First-principles data

1. lanthanum nickel nitride La2NiN [Cmcm], (0 1 0) surface plane: RPBE C adsorption energy (RPBE) 2.42 eV
2. magnesium zinc telluride Mg2ZnTe3 [Cc], (0 1 0) surface plane: RPBE C adsorption energy (RPBE) 5.32 eV